Computed values

RuNiSi<sub>2</sub> (P4mm) was studied in vdW-DF2, where its cell volume V equals 54.14 Å³ and its number of formula units Z equals 1.